## Ca2PtO4 (Cmmm, No. 65)
r²SCAN results
phonon entropy Sph(50 K): 7.7 J/(mol K)
phonon entropy Sph(100 K): 29.4 J/(mol K)
phonon entropy Sph(200 K): 82.6 J/(mol K)
phonon entropy Sph(298 K): 131.6 J/(mol K)
phonon entropy Sph(600 K): 238.0 J/(mol K)
phonon entropy Sph(1000 K): 323.4 J/(mol K)

## B2PSb (I-42d, No. 122)
r²SCAN results
S_298.15: 60.04 J/(mol K)

## VCo2Zn (Fm-3m, No. 225)
r²SCAN results
convex hull distance ΔE_hull: 0.0 meV atom⁻¹
cohesive energy per atom: 4.05 eV atom⁻¹
DOS(EF): 0.35 per eV per atom
bare Sommerfeld coefficient: 3.32 mJ/(mol K²)
density ρ: 8.34 g/cm3

## ScAgZnAl (F-43m, No. 216)
r²SCAN results
convex hull distance ΔE_hull: 31 meV atom⁻¹
cohesive energy per atom: 3.33 eV atom⁻¹
DOS(EF): 0.29 per eV per atom
bare Sommerfeld coefficient: 2.72 mJ/(mol K²)
density ρ: 6.02 g/cm3

## Au7Ga2
r²SCAN results
relative formation volume ΔVf/V_elements: -4.11 %
ΔfH: -65.79 kJ/mol
energy relative to competing phases: 18.9 kJ/mol

## Y5SiSe4 (I4/m, No. 87)
r²SCAN results
convex hull distance ΔE_hull: 0.0 meV atom⁻¹
cohesive energy per atom: 5.42 eV atom⁻¹
DOS(EF): 0.39 per eV per atom
bare Sommerfeld coefficient: 9.2 mJ/(mol K²)
density ρ: 5.40 g/cm3

## anti-CdI2-type Ti2O (P-3m1), +0.5% uniaxial strain along [0001]
PBEsol+DMFT results
electronic specific heat coefficient Cel/T: 2.985 mJ/(mol K²)

## Ca2MgIr4P3 (P-4m2, No. 115)
r²SCAN results
convex hull distance ΔE_hull: 81 meV atom⁻¹
cohesive energy per atom: 5.31 eV atom⁻¹
DOS(EF): 0.33 per eV per atom
bare Sommerfeld coefficient: 7.8 mJ/(mol K²)
density ρ: 9.72 g/cm3
ΔHf (incl. SOC): -0.833 eV atom⁻¹